Calculated properties

According to r2SCAN+rVV10, CdBeTe$_{2}$ (I-42d, #122) (evaluated at temperature T = 300 K) has a cubic forces at classical thermal displacements percent of harmonic of 20, a four phonon percent of heat carrying phonons scattering of 13 and a tunnelling percent of conductivity of 1.
At the r²SCAN level, Cu$_{2}$CdSiTe$_{2}$S$_{2}$ (C2, #5) (evaluated at temperature T = 300 K) shows a cubic forces at classical thermal displacements percent of harmonic of 21, a four phonon percent of heat carrying phonons scattering of 14 and a tunnelling percent of conductivity of 2.
According to r²SCAN, La$_{3}$MnGaS$_{7}$ (P6$_{3}$, #173) (evaluated at temperature T = 600 K) has a cubic forces at classical thermal displacements percent of harmonic of 26, a four phonon percent of heat carrying phonons scattering of 10 and a tunnelling percent of conductivity of 28.
At the r2SCAN+rVV10 level, WSeS (P-3m1, #164) (evaluated at temperature T = 600 K) shows a cubic forces at classical thermal displacements percent of harmonic of 17, a four phonon percent of heat carrying phonons scattering of 9 and a tunnelling percent of conductivity of 0.00.